Crystal; Symmetry; Theory; Self-consistent anisotropy constant K in r2SCAN [MJ/m³]; Self-consistent anisotropy energy per magnetic atom in r2SCAN [meV]
Fe3Ge; Immm; r²SCAN with spin-orbit coupling, self-consistent; 0.54; 0.056